| Formula | Symmetry | Functional | Remark | Result |
|---|---|---|---|---|
| Sn2In2STe4 | P-3m1 | r2SCAN+rVV10 | - | mass per unit volume 6.212 g/cc; avg. NN distance r$_{NN}$ 2.937 Å; lattice parameter a 4.278 Å; cell length c 17.03 Å; average In-site bond length (6 nearest neighbors) 3.019 Å |
| a-(SnO$_2$)$_{0.857}$(Ga$_2$O$_3$)$_{0.091}$(In$_2$O$_3$)$_{0.051}$ | - | r2SCAN+rVV10 | a learned potential made the glass | c$_v$ (harmonic, 100 K) 0.161 kJ/(kg K); c$_v$ (harmonic, 150 K) 0.240 kJ/(kg K); c$_v$ (harmonic, 200 K) 0.302 kJ/(kg K); c$_v$ (harmonic, 250 K) 0.349 kJ/(kg K); c$_v$ (harmonic, 300 K) 0.384 kJ/(kg K); c$_v$ (harmonic, 400 K) 0.429 kJ/(kg K) |
| GeHgSe | C2/m, No. 12 | r2SCAN+SOC | The undoped crystal's own electrons and holes change the coefficient by 10 μV/K or more up to 10²⁰ per cm³ at 300 K, up to 10²⁰ at 600 K and up to 10²⁰ at 900 K, and the second set's often at heavier doping and lower temperature too. Those values, of which some even have their sign reversed, hang on the overlap, and on giving electrons and holes the same relaxation time. r2SCAN can close a real gap. HSE06 gives these bands no gap | Seebeck coefficient at zero doping and 300 K with 1/τ(E) ∝ DOS(E) 22 μV K⁻¹; Seebeck coefficient at zero doping and 600 K with 1/τ(E) ∝ DOS(E) 25 μV K⁻¹; Seebeck coefficient at zero doping and 900 K with 1/τ(E) ∝ DOS(E) 23 μV K⁻¹ |
| Al$_4$CuZr$_2$ | Cmcm, No. 63 | r2SCAN | - | interband contribution to ε$_2$ at 0.5 eV 64; interband contribution to ε$_2$ at 0.75 eV 41; interband contribution to ε$_2$ at 1 eV 30; interband contribution to ε$_2$ at 1.25 eV 26; interband contribution to ε$_2$ at 1.5 eV 25; interband contribution to ε$_2$ at 2 eV 22 |